Computed values

Task: estimate the DFT (r2SCAN) result for Pt2CuGa3 in R-3c.
Answer: bulk resistivity times mean free path along the axis where the product is largest 21.5 ×10⁻¹⁶ Ω m²

Task: estimate the DFT (r2SCAN) result for orthorhombic Ba2PdAg3 in Fmmm.
Answer: bulk resistivity times mean free path along the axis where the product is largest 37.4 ×10⁻¹⁶ Ω m²

Task: estimate the DFT (r2SCAN) result for monoclinic La2AuSi2 in C2/m.
Answer: bulk resistivity times mean free path along the axis where the product is largest 51.7 ×10⁻¹⁶ Ω m²

Task: estimate the DFT (r2SCAN) result for monoclinic Ni2RhSi2 in C2/m.
Answer: bulk resistivity times mean free path along the axis where the product is largest 34.2 ×10⁻¹⁶ Ω m²

Q: What does DFT (r2SCAN) give for CaCuZn in Pnma?
A: The bulk resistivity times mean free path along the axis where the product is largest is 17.8 ×10⁻¹⁶ Ω m².

Q: What does DFT (r2SCAN) give for hexagonal Nb4SnC2Sb in P-6m2?
A: The bulk resistivity times mean free path along the axis where the product is largest is 20.8 ×10⁻¹⁶ Ω m².

Q: What does DFT (r2SCAN) give for hexagonal BaZn2Ga3 in P6/mmm?
A: The bulk resistivity times mean free path along the axis where the product is largest is 11.9 ×10⁻¹⁶ Ω m².

Task: estimate the DFT (r2SCAN) result for monoclinic Ba4EuPt3O12 in C2/m.
Answer: bulk resistivity times mean free path along the axis where the product is largest 171 ×10⁻¹⁶ Ω m² and spin polarization of the current 99 %

Q: What does DFT (r2SCAN) give for orthorhombic Sr3Pt3Al in Cmcm?
A: The bulk resistivity times mean free path along the axis where the product is largest is 43.0 ×10⁻¹⁶ Ω m².

Task: estimate the DFT (r2SCAN) result for SrCaAu in Pnma.
Answer: bulk resistivity times mean free path along the axis where the product is largest 29.2 ×10⁻¹⁶ Ω m²

Task: estimate the DFT (r2SCAN) result for monoclinic Sc2Pt2Al in C2/c.
Answer: bulk resistivity times mean free path along the axis where the product is largest 32.8 ×10⁻¹⁶ Ω m²

Task: estimate the DFT (r2SCAN) result for BaSr2In6 in P6/mmm.
Answer: bulk resistivity times mean free path along the axis where the product is largest 32.9 ×10⁻¹⁶ Ω m²

Task: estimate the DFT (r2SCAN) result for Ni7GaP2 in I4/mmm.
Answer: bulk resistivity times mean free path along the axis where the product is largest 17.6 ×10⁻¹⁶ Ω m²

Task: estimate the DFT (r2SCAN) result for tetragonal MgNb2Ru3 in P4/mmm.
Answer: bulk resistivity times mean free path along the axis where the product is largest 50.9 ×10⁻¹⁶ Ω m²

Q: What does DFT (r2SCAN) give for tetragonal NaPdH2 in P4/mmm?
A: The bulk resistivity times mean free path along the axis where the product is largest is 29.3 ×10⁻¹⁶ Ω m².

Q: What does DFT (r2SCAN) give for trigonal Ba3BiSn2O9 in P-3m1?
A: The bulk resistivity times mean free path along the axis where the product is largest is 191 ×10⁻¹⁶ Ω m².

Q: What does DFT (r2SCAN) give for Cu2ZrIn in P63/mmc?
A: The bulk resistivity times mean free path along the axis where the product is largest is 23.4 ×10⁻¹⁶ Ω m².

Q: What does r2SCAN+rVV10 give for Ba4Pd2Bi5 in P2/m?
A: The bulk resistivity times mean free path along the axis where the product is largest is 70.0 ×10⁻¹⁶ Ω m².

Task: estimate the DFT (r2SCAN) result for orthorhombic La4Ni3Pd in Pmm2.
Answer: bulk resistivity times mean free path along the axis where the product is largest 20.5 ×10⁻¹⁶ Ω m²

Task: estimate the DFT (r2SCAN) result for rhombohedral MgPt2Zn2Ga2 in R-3m.
Answer: bulk resistivity times mean free path along the axis where the product is largest 40.9 ×10⁻¹⁶ Ω m²

Q: What does DFT (r2SCAN) give for hexagonal Au7Ga3 in P6_3mc?
A: The bulk resistivity times mean free path along the axis where the product is largest is 24.6 ×10⁻¹⁶ Ω m².

Q: What does DFT (r2SCAN) give for tetragonal SrPtGa6 in P4/mmm?
A: The bulk resistivity times mean free path along the axis where the product is largest is 34.4 ×10⁻¹⁶ Ω m².

Q: What does DFT (r2SCAN) give for tetragonal Ca2Rh4GaGe3 in P-4m2?
A: The bulk resistivity times mean free path along the axis where the product is largest is 27.1 ×10⁻¹⁶ Ω m².

Q: What does r2SCAN+rVV10 give for monoclinic La4SnBi2Se in P2/m?
A: The bulk resistivity times mean free path along the axis where the product is largest is 129 ×10⁻¹⁶ Ω m².

Q: What does DFT (r2SCAN) give for Sc2NbC2 in R-3m?
A: The bulk resistivity times mean free path along the axis where the product is largest is 55.3 ×10⁻¹⁶ Ω m².

Q: What does DFT (r2SCAN) give for rhombohedral La2Rh3Ir in R-3m?
A: The bulk resistivity times mean free path along the axis where the product is largest is 20.0 ×10⁻¹⁶ Ω m².

Task: estimate the DFT (r2SCAN) result for orthorhombic CaNiNb2N4 in Cmcm.
Answer: bulk resistivity times mean free path along the axis where the product is largest 68.2 ×10⁻¹⁶ Ω m² and spin polarization of the current -3 %

Task: estimate the DFT (r2SCAN) result for hexagonal Mg15Ag in P-6m2.
Answer: bulk resistivity times mean free path along the axis where the product is largest 14.5 ×10⁻¹⁶ Ω m²

Q: What does DFT (r2SCAN) give for tetragonal Ti2Pd3Au in P4mm?
A: The bulk resistivity times mean free path along the axis where the product is largest is 33.9 ×10⁻¹⁶ Ω m².

Task: estimate the DFT (r2SCAN) result for monoclinic LaGaGe in Cc.
Answer: bulk resistivity times mean free path along the axis where the product is largest 63.3 ×10⁻¹⁶ Ω m²

Task: estimate the DFT (r2SCAN) result for TiRh3Zn2 in Cmmm.
Answer: bulk resistivity times mean free path along the axis where the product is largest 23.5 ×10⁻¹⁶ Ω m²

Task: estimate the DFT (r2SCAN) result for orthorhombic CrCoAs2 in Pmn2_1.
Answer: bulk resistivity times mean free path along the axis where the product is largest 25.8 ×10⁻¹⁶ Ω m² and spin polarization of the current 43 %